We ran r²SCAN+rVV10 on Nb$_3$C$_{14}$Te$_6$ in P3 and found that its unit-cell volume is 394.4 Å³ and its number of atoms in the cell is 23.

We ran r²SCAN+U on CaMn(CO3)2 in R-3 and found that its unit cell volume (hexagonal axes, 30 atoms) is 337.5 Å³.

When ordered ZnS$_{0.5}$Se$_{0.5}$ in C2 is calculated with PBE+D3, the unit cell volume is 169.5 Å³, the number of atoms in the cell is 8 and the volume per atom is 21.19 Å³.

We ran DFT-r2SCAN on WRe$_3$C$_2$ in P$\bar{6}$m2 and found that its unit cell volume (Z = 1) is 70.26 Å³ and its volume per atom is 11.71 Å³.